r²SCAN+rVV10 run on NbP(001) (I41md)/In2S3(001) (I41/amd) interface finished: shortest distance across = 2.35 Å
r²SCAN+rVV10 run on P63/mmc Sr(0001) on Fm-3m MgO(100) finished: shortest distance across = 3.06 Å